DFT results

crystal & space group & system & functional & remark & DOS within ~0.2 eV of E$_{F}$ [states/eV per atom] \\
\hline
tetragonal SnGe$_{7}$C$_{2}$ & I$\bar{4}$m2 & (100) face, 5.6 Å film & r2SCAN & doubtful: the cells may differ in a second way, such as a distortion that only some of them made, so their differences needn't come from the stated change & 0.346 \\